DFT results

Q: What does r2SCAN+rVV10 with HSE06 band edges give for Co on Mg's site in MgCdTeSe [R3m]?
A: The acceptor ionization energy (0/-1) is 1.45 eV and the (0/-1) CTL below the CBM is 0.38 eV.

Task: estimate the HSE06 hybrid DFT result for hydrogen at an interstitial site in BeZn3Se4 [I-42m, tetragonal].
Answer: (+1/-1) CTL above the VBM 1.59 eV and (+1/-1) CTL below the CBM 1.39 eV

Task: estimate the r2SCAN+rVV10 with HSE06 band edges result for Mg on Cu's site in Cu2ZrTe3 [C2/m] (site 4i at 0.05 0 0.15).
Answer: (+1/0) CTL above the VBM 0.24 eV and donor ionization energy (+1/0) 0.06 eV

Task: estimate the HSE06 hybrid DFT result for N on O's site in BaSi2O5 [C2/c] (site 8f at 0.24 0.44 0.78).
Answer: (+1/0) CTL above the VBM 0.64 eV, donor ionization energy (+1/0) 5.93 eV, acceptor ionization energy (0/-1) 2.57 eV and (0/-1) CTL below the CBM 4.00 eV

Task: estimate the HSE06 hybrid DFT result for substitutional praseodymium on the lead site in Pb3GeO5 [P2_1, monoclinic] (site 2a at 0.01 0.73 0.5) (remark: 4f levels left out).
Answer: (+1/0) CTL above the VBM 3.27 eV and donor ionization energy (+1/0) 0.03 eV

Task: estimate the r2SCAN meta-GGA result for lithium at an interstitial site in amorphous O-Al-Hf (25 at.% Al and 12.5 at.% Hf, balance O) (mean over sites) (remark: the same calculation in HSE06 failed its lab check; a learned potential made the glass).
Answer: (+1/0) CTL above the VBM 4.10 eV

Q: What does r2SCAN with HSE06 band edges give for interstitial O in wolframite-type MgMoO4 [P2/c]?
A: The (+2/+1) CTL above the VBM is 1.12 eV, the (+2/+1) CTL below the CBM is 2.82 eV, the (+1/0) CTL above the VBM is 1.56 eV, the donor ionization energy (+1/0) is 2.39 eV, the (0/-2) CTL above the VBM is 3.25 eV and the (0/-2) CTL below the CBM is 0.69 eV.

Task: estimate the r2SCAN meta-GGA result for substitutional nitrogen on the sulfur site paired with the molybdenum vacancy in 2H-moly disulfide (remark: the host may rearrange around N_S–v_Mo(-2); the host may rearrange around N_S–v_Mo(-3); N_S–v_Mo(-3) may not be converged; N_S–v_Mo can rearrange into a lower defect).
Answer: (-2/-3) CTL above the VBM 1.01 eV

Q: What does r2SCAN with HSE06 band edges give for the bismuth vacancy in CuBi2SbO6 [P2_1/c, monoclinic] (remark: further charges may be stable)?
A: The (-2/-3) CTL above the VBM is 1.73 eV and the (-2/-3) CTL below the CBM is 1.14 eV.

Task: estimate the r2SCAN+rVV10 with HSE06 band edges result for the sulfur vacancy in NdKS2 [R-3m, rhombohedral] (remark: further charges may be stable; 4f levels left out).
Answer: (+2/+1) CTL above the VBM 1.89 eV, (+2/+1) CTL below the CBM 1.24 eV, (+1/0) CTL above the VBM 2.92 eV and donor ionization energy (+1/0) 0.21 eV

Task: estimate the HSE06 hybrid DFT result for substitutional promethium on the zirconium site in ZrPO4F [C2/c, monoclinic] (remark: further charges may be stable; 4f levels left out).
Answer: acceptor ionization energy (0/-1) 0.93 eV and (0/-1) CTL below the CBM 5.20 eV

Q: What does r2SCAN+rVV10 with HSE06 band edges give for the samarium vacancy in SmNaSe2 [R-3m, rhombohedral] (remark: further charges may be stable; 4f levels left out)?
A: The (+3/+1) CTL above the VBM is 0.32 eV, the (+3/+1) CTL below the CBM is 2.22 eV, the (+1/-2) CTL above the VBM is 0.87 eV, the (+1/-2) CTL below the CBM is 1.67 eV, the (-2/-3) CTL above the VBM is 1.14 eV and the (-2/-3) CTL below the CBM is 1.40 eV.

Q: What does r2SCAN with HSE06 band edges give for substitutional sulfur on the phosphorus site in yttrium pentaphosphide [P2_1/m, monoclinic] (site 4f at 0.29 0.53 0.4) (remark: further charges may be stable)?
A: The (+1/0) CTL above the VBM is 0.67 eV and the donor ionization energy (+1/0) is 0.04 eV.

Task: estimate the HSE06 hybrid DFT result for interstitial P in Ga8As7P [F-43m].
Answer: (+1/0) CTL above the VBM 0.20 eV, donor ionization energy (+1/0) 1.29 eV, acceptor ionization energy (0/-1) 0.94 eV and (0/-1) CTL below the CBM 0.55 eV

Q: What does HSE06 hybrid DFT give for substitutional fluorine on the oxygen site in Y2CaO4 [Cmcm, orthorhombic] (site 4c at 0 0.47 0.25) (remark: further charges may be stable)?
A: The (+1/0) CTL above the VBM is 4.70 eV and the donor ionization energy (+1/0) is 0.02 eV.

Task: estimate the DD-RSH-CAM result for the oxygen vacancy in SnK2S6O21 [P-3, trigonal] (site 6g at 0.18 0.75 0.47) (remark: further charges may be stable).
Answer: (+1/0) CTL above the VBM 3.07 eV and donor ionization energy (+1/0) 6.28 eV

Task: estimate the DD-RSH-CAM result for a samarium antisite on the lead site in Al3SmPb2O8 [Pn-3m, cubic] (remark: further charges may be stable; The perfect crystal gains by a distortion that a defect or a carrier set off in another calculation, so it is probably unstable at 0 K, and these numbers are for the undistorted form; 4f levels left out).
Answer: (+1/0) CTL above the VBM 4.68 eV, donor ionization energy (+1/0) 0.58 eV, acceptor ionization energy (0/-1) 4.79 eV and (0/-1) CTL below the CBM 0.46 eV

Task: estimate the r2SCAN with HSE06 band edges result for substitutional magnesium on the indium site in ordered In0.5Ga0.5N [Pmc2_1, orthorhombic].
Answer: acceptor ionization energy (0/-1) 0.05 eV and (0/-1) CTL below the CBM 1.54 eV

Task: estimate the DD-RSH-CAM result for substitutional potassium on the barium site in SnGaBaH [P3m1, trigonal].
Answer: acceptor ionization energy (0/-1) 0.00 eV and (0/-1) CTL below the CBM 0.82 eV

Q: What does HSE06 hybrid DFT give for Sn on Bi's site in Cs5BiMo4O16 [C2/c]?
A: The (+1/-1) CTL above the VBM is 3.10 eV and the (+1/-1) CTL below the CBM is 1.77 eV.

Task: estimate the r2SCAN+rVV10 with HSE06 band edges result for substitutional lithium on the cadmium site in ordered Mg0.25Cd0.75Te [I-42m, tetragonal] (site 2b at 0 0 0.5).
Answer: acceptor ionization energy (0/-1) 0.10 eV and (0/-1) CTL below the CBM 1.91 eV

Q: What does r2SCAN+rVV10 with HSE06 band edges give for the aluminum vacancy in ordered AlSb0.5As0.5 [I-42d, tetragonal] (remark: further charges may be stable)?
A: The (+1/0) CTL above the VBM is 0.49 eV, the donor ionization energy (+1/0) is 1.34 eV, the acceptor ionization energy (0/-1) is 0.49 eV, the (0/-1) CTL below the CBM is 1.33 eV, the (-1/-2) CTL above the VBM is 0.72 eV and the (-1/-2) CTL below the CBM is 1.11 eV.

Task: estimate the HSE06 hybrid DFT result for substitutional zirconium on the yttrium site in Y2OS2 [P2_1/c, monoclinic] (site 4e at 0.08 0.14 0.32) (remark: further charges may be stable).
Answer: (+1/0) CTL above the VBM 2.93 eV and donor ionization energy (+1/0) 0.65 eV

Task: estimate the r2SCAN meta-GGA result for Mg on Ti's site in tetragonal SrTiO3 [I4/mcm] (remark: sensitive to the host's soft mode; the perfect host can distort, which the reference lacks; the host may rearrange around Mg_Ti(0)).
Answer: (0/-2) CTL above the VBM -0.14 eV

Q: What does r2SCAN with HSE06 band edges give for P on Si's site in Ca2GeSiN4 [I-4]?
A: The (-1/-2) CTL above the VBM is 4.60 eV, the (-1/-2) CTL below the CBM is 0.41 eV and the (-2/-3) CTL above the VBM is 4.88 eV.

Task: estimate the r2SCAN with HSE06 band edges result for substitutional aluminum on the beryllium site in BeZnSe2 [I-42d, tetragonal].
Answer: (+1/-1) CTL above the VBM 3.10 eV and (+1/-1) CTL below the CBM 0.51 eV

Q: What does HSE06 hybrid DFT give for hydrogen at an interstitial site in CdCu2GeTe2Se2 [C2, monoclinic]?
A: The (+1/0) CTL above the VBM is 0.79 eV and the donor ionization energy (+1/0) is 0.00 eV.

Task: estimate the HSE06 hybrid DFT result for the oxygen self-interstitial in Y3LuO6 [C2, monoclinic].
Answer: (0/-2) CTL above the VBM 2.03 eV and (0/-2) CTL below the CBM 3.56 eV

Q: What does DD-RSH-CAM give for substitutional magnesium on the gallium site in ordered In0.75Ga0.25P [P-43m, cubic]?
A: The acceptor ionization energy (0/-1) is 0.05 eV and the (0/-1) CTL below the CBM is 1.57 eV.

Q: What does r2SCAN with HSE06 band edges give for substitutional fluorine on the oxygen site in TiSe2O6 [P2_1/c, monoclinic] (site 4e at 0.1 0.05 0.75)?
A: The (+1/0) CTL above the VBM is 2.83 eV, the donor ionization energy (+1/0) is 1.20 eV, the acceptor ionization energy (0/-1) is 3.01 eV and the (0/-1) CTL below the CBM is 1.02 eV.

Q: What does r2SCAN+rVV10 with HSE06 band edges give for the beryllium vacancy in BeHgTe2 [I-42d, tetragonal] (remark: further charges may be stable)?
A: The (+2/0) CTL above the VBM is 0.08 eV, the (+2/0) CTL below the CBM is 1.83 eV, the acceptor ionization energy (0/-1) is 0.20 eV, the (0/-1) CTL below the CBM is 1.71 eV, the (-1/-2) CTL above the VBM is 0.33 eV and the (-1/-2) CTL below the CBM is 1.58 eV.

Task: estimate the PBE0 result for substitutional magnesium on the silicon site paired with potassium at an interstitial site in α-quartz silicon(IV) oxide (remark: the host may rearrange around Mg_Si–K_i(+1); Mg_Si–K_i(+1) may not be converged).
Answer: (+1/0) CTL above the VBM 2.62 eV